{"formula": "HoOF", "sg": "R-3m, No. 166", "case": "n-type carriers", "xc": "r²SCAN + spin-orbit coupling", "maximum S²σ/τ at 300 K [×10¹⁰ W/(m K² s)]": 19, "maximum S²σ/τ at 600 K [×10¹⁰ W/(m K² s)]": 35, "maximum S²σ/τ at 900 K [×10¹⁰ W/(m K² s)]": 49}
{"formula": "Ti(TeO3)2", "sg": "P21/c, No. 14", "case": "n-type carriers", "xc": "HSE06 + spin-orbit coupling", "maximum S²σ/τ at 300 K [×10¹⁰ W/(m K² s)]": 11, "maximum S²σ/τ at 600 K [×10¹⁰ W/(m K² s)]": 23, "maximum S²σ/τ at 900 K [×10¹⁰ W/(m K² s)]": 28}
{"formula": "YTaO4", "sg": "P21/c, No. 14", "case": "hole transport", "xc": "r²SCAN + spin-orbit coupling", "maximum S²σ/τ at 300 K [×10¹⁰ W/(m K² s)]": 9.3, "maximum S²σ/τ at 600 K [×10¹⁰ W/(m K² s)]": 21, "maximum S²σ/τ at 900 K [×10¹⁰ W/(m K² s)]": 31}
{"formula": "Ba2SrTeO6", "sg": "R-3, No. 148", "case": "hole transport", "xc": "HSE06 + spin-orbit coupling", "maximum S²σ/τ at 300 K [×10¹⁰ W/(m K² s)]": 25, "maximum S²σ/τ at 600 K [×10¹⁰ W/(m K² s)]": 32, "maximum S²σ/τ at 900 K [×10¹⁰ W/(m K² s)]": 35}
{"formula": "NaNiIO6", "sg": "P312", "case": "holes", "xc": "r²SCAN + spin-orbit coupling", "remark": "The holes are so heavy that they may hop rather than move in bands, which the calculation assumes", "maximum S²σ/τ at 300 K [×10¹⁰ W/(m K² s)]": 12, "maximum S²σ/τ at 600 K [×10¹⁰ W/(m K² s)]": 20, "maximum S²σ/τ at 900 K [×10¹⁰ W/(m K² s)]": 20}
{"formula": "CsAlMo2O8", "sg": "P-3m1, No. 164", "case": "hole transport", "xc": "r²SCAN + spin-orbit coupling", "maximum S²σ/τ at 300 K [×10¹⁰ W/(m K² s)]": 7.8, "maximum S²σ/τ at 600 K [×10¹⁰ W/(m K² s)]": 19, "maximum S²σ/τ at 900 K [×10¹⁰ W/(m K² s)]": 25}
{"formula": "BaCa2Sb2", "sg": "P-3m1, No. 164", "case": "hole transport", "xc": "r²SCAN + spin-orbit coupling", "remark": "The undoped crystal's own electrons and holes change the coefficient by 10 μV/K or more up to 10¹⁸ per cm³ at 900 K, and the second set's often at heavier doping and lower temperature too. Those values hang on the gap, and on giving electrons and holes the same relaxation time. r2SCAN usually makes a gap too narrow. HSE06 gives these bands a gap of 1.62 eV", "maximum S²σ/τ at 300 K for abs(S) ≥ 100 μV/K [×10¹⁰ W/(m K² s)]": 5.9}
{"formula": "Cs5Nb2S4Cl9", "sg": "Immm", "case": "electrons", "xc": "r²SCAN + spin-orbit coupling", "remark": "The electrons are so heavy that they may hop rather than move in bands, which the calculation assumes", "maximum S²σ/τ at 300 K [×10¹⁰ W/(m K² s)]": 6.0, "maximum S²σ/τ at 600 K [×10¹⁰ W/(m K² s)]": 8.2, "maximum S²σ/τ at 900 K [×10¹⁰ W/(m K² s)]": 8.4}